First-principles data

| Formula | Symmetry | Case | Method | Remark | Result | experimental value |
|---|---|---|---|---|---|---|
| Zr5Al | Cm | - | DFT-r2SCAN | - | nearest neighbours (Zr–Zr) 2.98 Å; nearest neighbours (Zr–Al) 2.99 Å | - |
| Ga2TeS4 | C2/m, no. 12 | - | r2SCAN+D3(BJ) | - | mean electron mass 0.40 m_e | - |
| Ba2Ca2BiAsO | I4mm, no. 107 | - | r2SCAN+rVV10 | - | field gradient Vzz (Ca) -4.14 ×10²¹ V/m²; field gradient's asymmetry (Ca) 0.04; quadrupole coupling size (Ca) 4.09 MHz; highest NQR line (Ca) 0.876 MHz; field gradient Vzz (Bi) 7.46 ×10²¹ V/m²; field gradient's asymmetry (Bi) 0.00 | - |
| Co2Ni5Pd4 | C2/m, no. 12 | - | r2SCAN with spin–orbit coupling | - | bound on the energy product 122 kJ/m³; spin magnetisation 0.78 T | - |
| IrO2(100) (P42/mnm)/SiC(110) (F-43m) interface | - | - | r2SCAN+rVV10 with HSE06 band edges | this method failed a lab check: a barrier's change between two metals on one substrate | electron barrier 1.28 eV; hole barrier 0.94 eV | IrO2 on SiC (4H): Schottky barrier for electrons = 1.64 eV (298 K, as-deposited contact, zero-bias apparent barrier, I-V) |
| Na2AgF4 | P21/c, no. 14 | - | DFT-r2SCAN | - | shear modulus 17.0 GPa; Young's modulus 45.4 GPa; Poisson ratio 0.33; density 4.03 g/cm³; hydrostatic bulk modulus 43.9 GPa; universal anisotropy index 0.96 | - |
| MgRh2ZnGa2 | P-3m1, no. 164 | - | DFT-r2SCAN | - | states at the Fermi level 0.35 per eV per atom | - |
| Mg2AlSi2 | P-1, no. 2 | - | DFT-r2SCAN | - | unscreened plasma energy of free electrons 4.83 eV; least unscreened plasma energy over polarisations 3.76 eV; lowest plasmon 15.16 eV; sunlight absorbed by an opaque piece 40 %; daylight through a 10 nm film 15 %; width of hyperbolic range 0.00 eV | - |
| MgZr5In4 | P4/mmm, no. 123 | - | DFT-r2SCAN | - | mean Bader basin volume (Mg) 9.6 Å³; mean Bader basin volume (Zr) 21.9 Å³; mean Bader basin volume (In) 25.4 Å³ | - |
| TlBaCeBr6 | P-31c | - | DFT-HSE06 | - | calculated band gap 4.63 eV | - |
| Ti3Ni3GeSi2 | - | (10-10)-oriented film, film thickness ~10 Å, plane indexed on the ordered lattice, Pb replacing the outermost Si atoms | DFT-PBEsol | - | mean distance to the nearest neighbour 2.427 Å; height between the outermost atoms 10.24 Å; distance from a replaced site to the nearest atom of the rest of the film 2.636 Å | - |
| V2(PO4)(P2O7) | P-1 | - | r2SCAN+U | - | hole mass (at 21° from [10−1]) 11 m_e; hole mass (at 9° from the normal to the ac plane) 14 m_e | - |
| film of CoAl(111) (Pm-3m) on KSmS2(0001) (R-3m), coincidence cell 4 | - | - | r2SCAN+rVV10 | - | shortest distance across 3.36 Å; interface dipole 2.24 eV | - |
| Pb5MnSb2O11 | Cmcm, no. 63 | - | r2SCAN+U | - | Neel temperature 2.3 K; mean field temperature 3.5 K; Curie Weiss temperature -3.9 K; magnon bandwidth 0.38 meV; fastest magnon speed 0.32 km/s; slowest magnon speed 0.14 km/s | - |
| Mo0.5W0.5Se2 on CdI2 | - | - | r2SCAN+rVV10 with HSE06 band edges | this method failed a lab check: barrier for holes | hole barrier from the lower sheet into the upper -1.233 eV | - |
| TiMo3 | Fm-3m, no. 225 | - | DFT-r2SCAN | metallic, and in good metals electrons carry most of the heat | electronic thermal conductivity by Wiedemann Franz at 300 K 85 W/(m K); bulk over shear modulus 3.35; longitudinal sound speed 5.99 km/s; transverse sound speed 2.77 km/s; mean sound speed 3.12 km/s; Debye temperature 372 K; minimum lattice thermal conductivity 1.0 W/(m K) | - |
| Mn3(PO4)2 (manganese(II) orthophosphate) | P21/c, no. 14 | - | r2SCAN+U | - | bulk over shear modulus 2.60; longitudinal sound speed 5.63 km/s; transverse sound speed 2.84 km/s; mean sound speed 3.18 km/s; Debye temperature 398 K; minimum lattice thermal conductivity 1.1 W/(m K) | - |
| MgCdS2 | Pmc21, no. 26 | (110) face, 14.1 Å thick layer | DFT-r2SCAN | - | surface energy 0.53 J/m2 | - |
| AlN (aluminium nitride) | - | substitutional C on the N site next to substitutional Ga on the Al site | DFT-HSE06 | - | binding energy (positive if they attract) (Fermi level at mid-gap) 0.26 eV; binding energy (positive if they attract) (Fermi level at the conduction band's bottom) 0.26 eV; binding energy (positive if they attract) (between neutral defects) 0.23 eV | - |
| TiNi5Sb | P4/mmm, no. 123 | - | DFT-r2SCAN | - | nearest neighbours (Ni–Ni) 2.52 Å; nearest neighbours (Ti–Ni) 2.52 Å; nearest neighbours (Ni–Sb) 2.57 Å | - |
| VB4 | Immm | - | DFT-PBEsol | - | energy of formation -0.34 eV/atom | - |
| Ca2V2O7 (calcium pyrovanadate) | C2/m, no. 12 | - | PET-MAD-S 1.6+D3(BJ) (machine-learned potential) | - | lowest optical phonon at the zone centre (negative if imaginary) 117.6 cm⁻¹; mean lattice thermal conductivity at 300 K 3.530 W/(m K); mean lattice thermal conductivity at 300 K with a single isotope of each element 3.537 W/(m K) | - |
| CaY4Si3O13 | P63, no. 173 | - | DFT-r2SCAN | - | lattice thermal conductivity in its best direction at 300 K by the Boltzmann equation in r2SCAN 1.77 W/(m K) | - |
| Ti2MgZnGa2 | P-6m2, no. 187 | 1/1 superlattice | SOGGA | - | volume 15.6 Å³/atom | - |